r2SCAN + spin-orbit coupling predicts that monoclinic Ba₃N₆Si₂Sr₂ (#15) has a S (undoped, τ ∝ 1/DOS, 900 K) of -899 μV/K.
r2SCAN + spin-orbit coupling gives hexagonal PRuSc (#189) (remark: The undoped crystal's own electrons and holes change the coefficient by 10 μV/K or more up to 10²¹ per cm³ at 300 K, up to 10²¹ at 600 K and up to 10²¹ at 900 K, and the second set's often at heavier doping and lower temperature too. Those values, of which some even have their sign reversed, hang on the overlap, and on giving electrons and holes the same relaxation time. r2SCAN can close a real gap. HSE06 gives these bands no gap) a S (undoped, τ ∝ 1/DOS, 300 K) of 0 μV/K, a S (undoped, τ ∝ 1/DOS, 600 K) of 1 μV/K and a S (undoped, τ ∝ 1/DOS, 900 K) of 5 μV/K.